HfZr3O8 in I-42m, Nd on Zr's site, site 2b at 0 0 0.5
functional: HSE
remark: 4f levels left out
(+/-) CTL above the VBM: 1.16 eV
(+/-) CTL below the CBM: 4.68 eV

CaZn₃O₄ in Cm, Caᵢ center
functional: HSE
remark: further charges may be stable
(2+/+) CTL above the VBM: 2.85 eV
(2+/+) CTL below the CBM: 0.17 eV
(+/0) CTL above the VBM: 2.98 eV
(+/0) CTL below the CBM: 0.04 eV

chalcopyrite copper gallium sulfide, Mg(Ga) center
functional: r2SCAN with HSE06 band edges
(0/-) CTL above the VBM: 0.09 eV
(0/-) CTL below the CBM: 2.05 eV

a-La₀.₁₈₁₈Hf₀.₁₈₁₈O₀.₆₃₆₄, Ce(Hf) center, average over sites
functional: r²SCAN
remark: the same calculation in HSE06 failed its lab check; a learned potential made the glass
(+/0) CTL above the VBM: 0.19 eV
(0/-) CTL above the VBM: 2.80 eV

BiIn3S4 in Cc, interstitial In
functional: HSE
(+/0) CTL above the VBM: 1.19 eV
(+/0) CTL below the CBM: 0.01 eV

bixbyite indium oxide, Ga(In)–Oᵢ center
functional: PBE0
(2+/+) CTL above the VBM: 1.10 eV
(+/0) CTL above the VBM: 1.50 eV

KZn2(BO3)Cl2 in R32, Cl vacancy
functional: DD-RSH-CAM
(+/0) CTL above the VBM: 6.30 eV
(+/0) CTL below the CBM: 2.38 eV
(0/-) CTL above the VBM: 7.11 eV
(0/-) CTL below the CBM: 1.57 eV

Rb₂Cu₂TiS₄ in P4₂/mcm, Al(Ti) center
functional: r2SCAN with HSE06 band edges
remark: further charges may be stable
(0/-) CTL above the VBM: 0.90 eV
(0/-) CTL below the CBM: 1.73 eV